Compound & Space group & System & Functional & Remark & Result & expt. \\
\hline
Bi$_{4}$Ti$_{3}$O$_{12}$ & C2/m & - & r2SCAN & - & hole mass (along b) 1.0 m_e; hole mass (along a) 1.1 m_e & - \\
La$_{2}$BiSb & R$\bar{3}$m & - & r²SCAN+rVV10 & - & states at the Fermi level 0.078 per eV per atom & - \\
perovskite-type CuTa$_{2}$O$_{6}$ & Pmmm & - & HSE06 & - & theoretical least direct gap 3.37 eV; theoretical band gap with spin-orbit coupling 3.22 eV & CuTa2O6 (phase not stated): band gap 2.4 eV \\
CaBiO(CO$_{3}$)F & Pcca & $\mathrm{V_{O}}$ defect, Wyckoff 4d, x = 0.25, y = 0, z = 0.0 & HSE06 & further charges may be stable; The perfect crystal gains by a distortion that a defect or a carrier set off in another calculation, so it is probably unstable at 0 K, and these numbers are for the undistorted form & transition level above valence band (+2/0) 2.88 eV; transition level below conduction band (+2/0) 1.16 eV & - \\
Ba$_{2}$VSe$_{5}$ & Cm & - & r²SCAN+rVV10 & - & electrons per atom (filled shells, Ba 5p) 6.0; band centre from the Fermi level (filled shells, Ba 5p) -13.01 eV; electrons per atom (filled shells, V 3d) 3.8; band centre from the Fermi level (filled shells, V 3d) -2.52 eV; electrons per atom (filled shells, Se 4p) 4.8; band centre from the Fermi level (filled shells, Se 4p) -2.42 eV & - \\
CaMg$_{2}$Pd$_{3}$ & P4/mmm & - & r2SCAN & - & field gradient Vzz (Ca) -2.42 ×10²¹ V/m²; field gradient's asymmetry (Ca) 0.00; quadrupole coupling size (Ca) 2.39 MHz; highest NQR line (Ca) 0.512 MHz; field gradient Vzz (Mg) -0.05 ×10²¹ V/m²; field gradient's asymmetry (Mg) 0.00 & - \\
TlSeS & C2/c & - & r²SCAN+rVV10 & - & formation energy -0.19 eV/atom & - \\
Ba$_{2}$Cu$_{2}$S$_{3}$ & C2/m & - & r²SCAN+rVV10 shifted to the HSE06 gap & - & theoretical onset above band gap 0.58 eV; onset of direct absorption at 10 per μm 2.67 eV; direct absorption at 589 nm 1.2 per μm; efficiency of an ideal solar cell 0.5 μm thick by direct absorption 14.3 % & - \\
Be$_{4}$CdTe$_{5}$ & I$\bar{4}$m2 & - & PET-OMat-S+D3(BJ) (machine-learned potential) & - & bulk modulus 56 GPa & - \\
CsNaTiSe3 & Cmcm & - & r²SCAN+rVV10 & - & energy above hull 11 meV/atom; cohesive energy 3.91 eV/atom; density 4.09 g/cm³ & - \\
Ca$_{3}$AsCl$_{3}$ & Pm$\bar{3}$m & - & r²SCAN+rVV10 with HSE06 band edges & - & p type limit above valence band 0.49 eV; n type limit below conduction band -0.78 eV & - \\
TlLa$_{4}$Te$_{3}$ & Pm$\bar{3}$m & - & r²SCAN+rVV10 & - & density 6.98 g/cm³; energy above competing phases -9 meV/atom; cohesive energy 4.90 eV/atom; states at Fermi level 0.32 per eV per atom & - \\
La$_{2}$Ni$_{2}$Te & P$\bar{6}$m2 & - & r²SCAN+rVV10 & - & electrons per atom (filled shells, Te 5s) 1.6; band centre from the Fermi level (filled shells, Te 5s) -11.33 eV; electrons per atom (filled shells, Te 5p) 4.4; band centre from the Fermi level (filled shells, Te 5p) -2.99 eV & - \\
CaRuGa2 & Pnma & - & r2SCAN & - & wavelength (dip in reflectance) 470 nm; reflectance (dip in reflectance) 43 % & - \\
Rh$_{0.125}$Zr$_{2.875}$N$_{4}$ & Pnma & random substitutional alloy & r2SCAN & - & volume 12.3 Å³/atom & - \\
Ca$_{5}$PdPt$_{4}$ & P4/mmm & - & r2SCAN & - & states at Fermi level with spin-orbit coupling 0.21 per eV per atom & - \\
Cs$_{2}$In$_{3}$ & I4/mmm & - & r²SCAN+SOC & The undoped crystal's own electrons and holes change the coefficient by 10 μV/K or more up to 10²⁰ per cm³ at 300 K, up to 10²⁰ at 600 K and up to 10²⁰ at 900 K, and the second set's often at heavier doping and lower temperature too. Those values, of which some even have their sign reversed, hang on the overlap, and on giving electrons and holes the same relaxation time. r2SCAN can close a real gap. HSE06 gives these bands a gap of 0.16 eV & undoped conductivity over relaxation time (a, 300 K) 5.2 ×10¹⁸ per Ω m s; undoped conductivity over relaxation time (a, 600 K) 9.9 ×10¹⁸ per Ω m s; undoped conductivity over relaxation time (a, 900 K) 14 ×10¹⁸ per Ω m s; undoped conductivity over relaxation time (c, 300 K) 0.26 ×10¹⁸ per Ω m s; undoped conductivity over relaxation time (c, 600 K) 0.87 ×10¹⁸ per Ω m s; undoped conductivity over relaxation time (c, 900 K) 2.2 ×10¹⁸ per Ω m s & - \\
Ca2MnWO6 & P21/c & - & r²SCAN+U & - & elastic constant (C44) 88.1 GPa; elastic constant (C55) 71.5 GPa; elastic constant (C66) 59.3 GPa; elastic constant (C15) 2.5 GPa; elastic constant (C25) -4.9 GPa; elastic constant (C35) 10.2 GPa & - \\
K$_{4}$Na$_{2}$SbAs & P$\bar{6}$m2 & - & r²SCAN+rVV10 & - & electrons per atom (filled shells, As 4s) 1.8; band centre from the valence band top (filled shells, As 4s) -8.68 eV; electrons per atom (filled shells, As 4p) 4.7; band centre from the valence band top (filled shells, As 4p) -0.56 eV & - \\
Hf4BiAs2P & P-6m2 & - & r2SCAN & - & shear modulus 68.9 GPa; Young's modulus 175 GPa; Poisson ratio 0.27; density 11.1 g/cm³; hydrostatic bulk modulus 127 GPa; universal anisotropy index 0.88 & - \\
CoZnSb6 & C2/m & - & r²SCAN+rVV10 & - & states at the Fermi level 0.37 per eV per atom & - \\
IrZn4C3 & P-1 & - & r2SCAN & - & formation energy -0.06 eV/atom & - \\
Cs$_{3}$Hg$_{2}$PdF$_{9}$ & P$\bar{3}$m1 & - & r2SCAN & - & energy above hull 7 meV/atom; cohesive energy 3.17 eV/atom; density 6.47 g/cm³; formation energy with spin-orbit coupling -2.168 eV/atom & - \\
CdPd(CN)6 & Fm-3m & - & r²SCAN shifted to the HSE06 gap & - & refractive index at long wavelengths 1.55; electronic permittivity 2.41; refractive index at 589 nm 1.58; Abbe number 33; onset of direct absorption at 1 per μm 5.97 eV; theoretical onset above band gap 0.17 eV & - \\